Calculated properties

Q: What does LDA give for HgCd₂Mg₃Se₆ (space group P3m1)?
A: The effective mass of electrons is 0.07 mₑ.